| Crystal | Symmetry | Theory | net magnetization [μB/atom] |
|---|---|---|---|
| Ca2PbMoO6 | R3 | r2SCAN | 0.00 |
| tetragonal BaIrBe | #129 | r²SCAN+rVV10 | 0.00 |
| monoclinic Sr2BiTaO6 | #12 | r2SCAN | 0.00 |
| rhombohedral AlSb3O3F6 | #148 | r2SCAN | 0.00 |